Calculated properties

According to HSE06, rhombohedral LuCuO$_{2}$ in R-3m, no. 166 (-1.6% uniaxial strain along [1-100]) has a calculated smallest valence-to-conduction band gap at the same k-point of 4.131 eV, a strain energy of 2.187 meV atom⁻¹ and an axial stress under uniaxial loading (tensile positive) of -2.635 GPa.
At the HSE06 level, monoclinic Mg$_{2}$Cd$_{2}$HgSeTe$_{4}$ in Cm, no. 8 (-3% biaxial strain in the (010) plane) shows a calculated smallest valence-to-conduction band gap at the same k-point of 1.514 eV, a strain energy of 12.39 meV atom⁻¹ and a mean biaxial stress (tension positive) of -1.970 GPa.